First-principles data

Compound & Space group & Method & Result \\
\hline
ordered Cd$_{0.8}$Hg$_{0.2}$Se & Imm2 & DFT (LDA) & conventional cell volume 540.7 Å³; number of atoms in the cell 20; volume per atom 27.04 Å³ \\
CrTiO$_{4}$ & I$\bar{4}$m2 & r2SCAN+rVV10 & conventional cell volume (Z = 2) 130.6 Å³; volume per atom 10.88 Å³ \\
AuAlSe2 & Ibam & r2SCAN+rVV10 & conventional cell volume 384.2 Å³; number of formula units Z 4; volume per atom 24.01 Å³ \\
CaAgSeCl & R$\bar{3}$m & r2SCAN+D3(BJ) & conventional cell volume (hexagonal axes) 579.8 Å³; number of formula units Z 6 \\
CrMnP2 & P-3m1 & DFT (LDA) & conventional cell volume 46.62 Å³; number of formula units Z 1 \\
Hg4Zn3Se2Te5 & R3m & PET-OMat-S (machine-learned potential) & conventional cell volume (hexagonal axes, 42 atoms) 1343 Å³; volume per atom 31.97 Å³ \\
NaSnP & P6$_{3}$mc & r2SCAN+rVV10 & conventional cell volume (6 atoms) 150.8 Å³ \\
AcMoBO$_{6}$ & P1 & r2SCAN+rVV10 & conventional cell volume (18 atoms) 241.6 Å³ \\
Ag$_{2}$HgBr$_{4}$ & Cmmm & DFT-PBEsol & conventional cell volume 365.4 Å³; number of formula units Z 2 \\
Hf$_{3}$Pd & P4/mmm & optPBE-vdW & conventional cell volume (Z = 1) 80.79 Å³ \\
10H-ZnS & P6$_{3}$mc & r2SCAN+D3(BJ)-ATM & conventional cell volume (20 atoms) 387.1 Å³ \\
TiV$_{2}$Sn & I4/mcm & DFT-PBE & conventional cell volume (Z = 8) 530.6 Å³ \\